Simulation summary

Calculations on Sr₅Al₉ [R-3m] with r²SCAN yield a magnetic moment of 0.00 μB per formula unit.
Calculations on Sc2Co3Be [R-3m] with r²SCAN yield a magnetic moment of 3.5 μB per formula unit.
Calculations on SnO [Pca21] with PBE yield a magnetic moment of 0.00 μB per formula unit.
With AM05, we obtain for B2 CoFe a magnetic moment of 4.54 μB per formula unit.
Calculations on Ti₂NbTl [P4/mmm] with r²SCAN yield a magnetic moment of 0.00 μB per formula unit.
With r²SCAN, we obtain for BaV4Ag3O12 [Im-3] (remark: another spin order may be lower) a magnetic moment of 1.0 μB per formula unit.
With PBEsol, we obtain for PdNi₂ [P-3m1] (remark: doubtful) a magnetic moment of 1.60 μB per formula unit.
With r²SCAN, we obtain for BeZnGe₂As₄ [I-42m] a magnetic moment of 0.00 μB per formula unit.
With r²SCAN, we obtain for pyrochlore iridate Y₂Ir₂O₇ a magnetic moment of 2.00 μB per formula unit.
Calculations on WCl4 [P-1] with r2SCAN+U+rVV10 yield a magnetic moment of 0.00 μB per formula unit.
With r2SCAN+rVV10, we obtain for Tl₂SnSe₅ [I4/mcm] a magnetic moment of 0.00 μB per formula unit.
With r²SCAN, we obtain for zinc-blende BeS a magnetic moment of 0.00 μB per formula unit.
With r2SCAN+D4, we obtain for BiAs [R3m] a magnetic moment of 0.00 μB per formula unit.
With r²SCAN, we obtain for Nb₂PS [Imm2] a magnetic moment of 0.00 μB per formula unit.
Calculations on Ruddlesden-Popper Sr₃Mo₂O₇ with r²SCAN yield a magnetic moment of 0.00 μB per formula unit.
With r²SCAN, we obtain for FeCo₂Ga₄ [P4/mmm] a magnetic moment of 0.1 μB per formula unit.
Calculations on Sc₂ZrTiAg₈ [I4/mmm] with r²SCAN (remark: another spin order may be lower) yield a magnetic moment of 1.35 μB per formula unit.
With r²SCAN, we obtain for Ba₄Pb₃O₁₀ [Cmce] a magnetic moment of 0.00 μB per formula unit.
Calculations on HfNbVTiO8 [Pmmm] with PBEsol (remark: another spin order may be lower) yield a magnetic moment of 1.74 μB per formula unit.
Calculations on Ti₃C₂P [P6₃/mmc] with r²SCAN yield a magnetic moment of 0.00 μB per formula unit.
Calculations on MoNiP8 [P-31c] with r²SCAN yield a magnetic moment of 0.00 μB per formula unit.
With PBE, we obtain for Sc₂Fe₂N₃Cl₃ [P-6m2] (remark: not the ground state) a magnetic moment of 6.88 μB per formula unit.
Calculations on Co₃B [Pnma] with r²SCAN yield a magnetic moment of 4.26 μB per formula unit.
Calculations on CoSi₁₅N₃₂ [R-3] with r²SCAN (remark: the magnetic order is undecided) yield a magnetic moment of 1.00 μB per formula unit.